Q: What does r²SCAN+U give for CuCdPt₂O₆ (No. 65) (temperature: 300) (remark: without scattering by spins)?
A: The lattice thermal conductivity in its best direction at 300 K by the Boltzmann equation in r2SCAN+U is 50.76 W/(m K), the mean lattice thermal conductivity with one isotope of each element at 300 K by the Boltzmann equation in r2SCAN+U is 34.57 W/(m K), the lattice thermal conductivity along a at 300 K by the Boltzmann equation in r2SCAN+U is 28.11 W/(m K), the lattice thermal conductivity along b at 300 K by the Boltzmann equation in r2SCAN+U is 21.98 W/(m K) and the lattice thermal conductivity along c at 300 K by the Boltzmann equation in r2SCAN+U is 50.76 W/(m K).

Task: estimate the r²SCAN+U result for MgCr2O4 (Fd-3m) (temperature: 300) (remark: without scattering by spins).
Answer: lattice thermal conductivity in its best direction at 300 K by the Boltzmann equation in r2SCAN+U 58.14 W/(m K), mean lattice thermal conductivity with one isotope of each element at 300 K by the Boltzmann equation in r2SCAN+U 59.58 W/(m K), lattice thermal conductivity along a at 300 K by the Boltzmann equation in r2SCAN+U 58.14 W/(m K), lattice thermal conductivity along b at 300 K by the Boltzmann equation in r2SCAN+U 58.14 W/(m K) and lattice thermal conductivity along c at 300 K by the Boltzmann equation in r2SCAN+U 58.14 W/(m K)

Task: estimate the r²SCAN+U result for ZnNiO3 (R-3) (temperature: 300).
Answer: lattice thermal conductivity in its best direction at 300 K by the Boltzmann equation in r2SCAN+U 14.66 W/(m K), mean lattice thermal conductivity with one isotope of each element at 300 K by the Boltzmann equation in r2SCAN+U 13.19 W/(m K), share of the heat-carrying phonons' scattering that is by four-phonon collisions at 300 K by the Boltzmann equation in r2SCAN+U 10.0 %, free path beyond which half of the heat is carried at 300 K by the Boltzmann equation in r2SCAN+U 59.7 nm, lattice thermal conductivity along a at 300 K by the Boltzmann equation in r2SCAN+U 14.66 W/(m K) and lattice thermal conductivity along b at 300 K by the Boltzmann equation in r2SCAN+U 14.66 W/(m K)